Simulation summary

r²SCAN gives gallium orthotantalate [I4₁md] a Frohlich constant for electrons of 2.52, an electron-polaron binding energy Eb of 203 meV, an electron polaron mass of 1.6 mₑ, a hole Fröhlich coupling constant of 3.44, a polaron binding energy Ep (holes) of 281 meV and a polaron-renormalized hole effective mass of 4.1 mₑ.
r²SCAN gives Ba₄Mg(CN₂)₄F₂ [P2₁/c] a Frohlich constant for electrons of 4.86, an electron-polaron binding energy Eb of 222 meV, a hole Fröhlich coupling constant of 5.38, a polaron binding energy Ep (holes) of 248 meV and an effective LO phonon energy ħω_LO of 43 meV.
r²SCAN predicts that Nb₂TeO₈ [C2/m] has a Frohlich constant for electrons of 2.04, an electron-polaron binding energy Eb of 167 meV, an electron polaron mass of 1.2 mₑ and an effective LO phonon energy ħω_LO of 80 meV.
r²SCAN predicts that Sr₃HfTi₂O₉ [P3̄m1] has a Frohlich constant for electrons of 2.42, an electron-polaron binding energy Eb of 197 meV, an electron polaron mass of 1.3 mₑ, a hole Fröhlich coupling constant of 3.54, a polaron binding energy Ep (holes) of 293 meV and a polaron-renormalized hole effective mass of 4.3 mₑ.
r²SCAN gives CsVO2(SeO3) [P21] a Frohlich constant for electrons of 11.5, a hole Fröhlich coupling constant of 12.5 and an effective LO phonon energy ħω_LO of 40 meV.
r²SCAN predicts that SrB₂S₄ [R3̄] has a Frohlich constant for electrons of 4.42, an electron-polaron binding energy Eb of 110 meV and an effective LO phonon energy ħω_LO of 23 meV.
r²SCAN predicts that Ca₃SnH₂ [Cmcm] has a Frohlich constant for electrons of 0.637, an electron-polaron binding energy Eb of 19 meV, an electron polaron mass of 0.33 mₑ, a hole Fröhlich coupling constant of 0.830, a polaron binding energy Ep (holes) of 24 meV and a polaron-renormalized hole effective mass of 0.54 mₑ.
r²SCAN predicts that lithium chloride [P6₃mc] has a Frohlich constant for electrons of 2.21, an electron-polaron binding energy Eb of 124 meV, an electron polaron mass of 0.81 mₑ, a hole Fröhlich coupling constant of 4.52, a polaron binding energy Ep (holes) of 265 meV and an effective LO phonon energy ħω_LO of 55 meV.
r²SCAN predicts that Mg₃PN [P4/mbm] has a Frohlich constant for electrons of 0.996, an electron-polaron binding energy Eb of 49 meV, an electron polaron mass of 0.38 mₑ, a hole Fröhlich coupling constant of 1.16, a polaron binding energy Ep (holes) of 58 meV and a polaron-renormalized hole effective mass of 0.65 mₑ.
r²SCAN gives Ca₂ScSbO₆ [C2/m] a Frohlich constant for electrons of 2.53, an electron-polaron binding energy Eb of 172 meV, an electron polaron mass of 1.1 mₑ, a hole Fröhlich coupling constant of 4.84, a polaron binding energy Ep (holes) of 345 meV and an effective LO phonon energy ħω_LO of 66 meV.
r²SCAN gives ordered ZnGe₀.₅Si₀.₅N₂ [I4̄2m] a Frohlich constant for electrons of 0.548, an electron-polaron binding energy Eb of 51 meV, an electron polaron mass of 0.29 mₑ, a hole Fröhlich coupling constant of 1.41, a polaron binding energy Ep (holes) of 131 meV and a polaron-renormalized hole effective mass of 2.1 mₑ.
r²SCAN predicts that CuInAl4S8 [R3m] has a Frohlich constant for electrons of 0.807, an electron-polaron binding energy Eb of 41 meV, an electron polaron mass of 0.55 mₑ and an effective LO phonon energy ħω_LO of 50 meV.
r²SCAN gives Bi2O2(SO4) [C2/c] a Frohlich constant for electrons of 2.40, an electron-polaron binding energy Eb of 122 meV, an electron polaron mass of 0.93 mₑ, a hole Fröhlich coupling constant of 4.18, a polaron binding energy Ep (holes) of 219 meV and an effective LO phonon energy ħω_LO of 50 meV.
r²SCAN gives tetragonal caesium bifluoride a Frohlich constant for electrons of 4.92, an electron-polaron binding energy Eb of 237 meV, an electron polaron mass of 2.0 mₑ, a hole Fröhlich coupling constant of 12.7 and an effective LO phonon energy ħω_LO of 45 meV.
r2SCAN+rVV10 and r2SCAN gives mercury(II) amidochloride [Pmma] a Frohlich constant for electrons of 3.58, an electron-polaron binding energy Eb of 79 meV, an electron polaron mass of 1.3 mₑ and an effective LO phonon energy ħω_LO of 21 meV.
r²SCAN gives YPS [Pnma] a Frohlich constant for electrons of 0.546, an electron-polaron binding energy Eb of 18 meV and an effective LO phonon energy ħω_LO of 32 meV.
r2SCAN+rVV10 and r2SCAN gives Ag2SnTeS2 [Imm2] a Frohlich constant for electrons of 0.216, an electron-polaron binding energy Eb of 4.6 meV, an electron polaron mass of 0.088 mₑ, a hole Fröhlich coupling constant of 0.479, a polaron binding energy Ep (holes) of 9.8 meV and an effective LO phonon energy ħω_LO of 21 meV.
r²SCAN gives CuZnGaSe₃ [Cm] a Frohlich constant for electrons of 0.182, an electron-polaron binding energy Eb of 5.3 meV, an electron polaron mass of 0.093 mₑ, a hole Fröhlich coupling constant of 0.452, a polaron binding energy Ep (holes) of 13 meV and an effective LO phonon energy ħω_LO of 29 meV.
r²SCAN gives Ba₂PdF₆ [Cmce] a Frohlich constant for electrons of 23.0 and an effective LO phonon energy ħω_LO of 35 meV.
r²SCAN predicts that MgTiTeO₆ [P3̄1c] has a Frohlich constant for electrons of 2.80, an electron-polaron binding energy Eb of 216 meV, an electron polaron mass of 2.1 mₑ and an effective LO phonon energy ħω_LO of 76 meV.
r²SCAN gives Y₄N₂S₃ [C2/m] a Frohlich constant for electrons of 2.16, an electron-polaron binding energy Eb of 114 meV, an electron polaron mass of 1.9 mₑ, a hole Fröhlich coupling constant of 1.59, a polaron binding energy Ep (holes) of 84 meV and a polaron-renormalized hole effective mass of 1.1 mₑ.
r²SCAN predicts that Bi₂GeO₅ [Pnma] has a Frohlich constant for electrons of 2.39, an electron-polaron binding energy Eb of 126 meV, an electron polaron mass of 1.0 mₑ, a hole Fröhlich coupling constant of 4.23, a polaron binding energy Ep (holes) of 224 meV and an effective LO phonon energy ħω_LO of 52 meV.
r2SCAN+rVV10 and r2SCAN predicts that CsDySiS4 [P212121] has a Frohlich constant for electrons of 4.33, an electron-polaron binding energy Eb of 113 meV and an effective LO phonon energy ħω_LO of 25 meV.
r2SCAN+rVV10 and r2SCAN predicts that Ba₆PtS₅ [C2/m] has a Frohlich constant for electrons of 3.25, an electron-polaron binding energy Eb of 97 meV, an electron polaron mass of 2.9 mₑ and an effective LO phonon energy ħω_LO of 29 meV.